compound; space group; theory; HSE06 electronic dielectric constant
SrV3O7 (strontium vanadium oxide); Pmmn; HSE06, on the structure from r2SCAN+U; 3.50